{"formula": "V5S4", "sg": "I4/m", "case": "(100) surface", "xc": "DFT (r2SCAN)", "adsorption energy of intact N2 (r²SCAN) [eV]": -0.73}
{"formula": "ZrMnNi4", "sg": "F-43m", "case": "(111) surface plane", "xc": "DFT (r2SCAN)", "adsorption energy of intact N2 (r²SCAN) [eV]": -1.11}